Computed values

At the HSE06 hybrid DFT level, hexagonal As1 O4 Tl3 (space group P6₃, No. 173) shows a volume of the unit cell of 379.6 Å³ and a number of atoms in the cell of 16.

At the TM level, rhombohedral Pd1 Pt1 Si2 (space group R3m, No. 160) shows a volume of the unit cell (hexagonal axes, 12 atoms) of 168.7 Å³ and a volume per atom of 14.06 Å³.

At the r2SCAN meta-GGA level, tetragonal Bi1 F4 O2 Ta1 (space group I-4m2, No. 119) shows a volume of the unit cell of 219.5 Å³, a number of atoms in the cell of 16 and a volume per atom of 13.72 Å³.

At the PET-OMAD-S (machine-learned potential) level, Ag (space group R-3m) shows a volume of the unit cell (hexagonal axes) of 149.6 Å³ and a number of atoms in the cell of 9.

According to DFT (PBEsol), MoSi2-type Hf₂Cu (space group I4/mmm, No. 139) has a volume of the unit cell (6 atoms) of 108.4 Å³ and a volume per atom of 18.07 Å³.

According to DFT (PBEsol), tetragonal Al2 Ru1 (space group I4/mmm, No. 139) (remark: doubtful: it relaxed to a cell whose proportions differ from the given one's by over 8%) has a volume of the unit cell (Z = 2) of 82.06 Å³ and a volume per atom of 13.68 Å³.

At the r2SCAN meta-GGA level, orthorhombic N1 Ti2 Zr1 (space group C222₁, No. 20) shows a volume of the unit cell (16 atoms) of 244.3 Å³.

According to r2SCAN meta-GGA, orthorhombic Ba1 Pb1 (space group Cmcm, No. 63) has a volume of the unit cell (Z = 4) of 334.0 Å³.

According to r2SCAN meta-GGA, rhombohedral B6 C3 Ca1 Gd2 (space group R-3m, No. 166) has a volume of the unit cell (hexagonal axes) of 420.5 Å³, a number of atoms in the cell of 36 and a volume per atom of 11.68 Å³.

According to r2SCAN meta-GGA, orthorhombic Ag3 Cd4 Mg2 Y3 (space group Imm2, No. 44) has a volume of the unit cell of 518.1 Å³ and a number of formula units Z of 2.

At the MACE-MPA-0 (machine-learned potential) level, monoclinic Be1 Cd3 O4 (space group Cm, No. 8) shows a volume of the unit cell (Z = 2) of 223.2 Å³ and a volume per atom of 13.95 Å³.

At the MACE-MPA-0 (machine-learned potential) level, orthorhombic Ba1 P2 Zn2 (space group Fmmm, No. 69) (remark: doubtful: it relaxed to a cell whose proportions differ from the given one's by over 8%) shows a volume of the unit cell of 418.6 Å³, a number of formula units Z of 4 and a volume per atom of 20.93 Å³.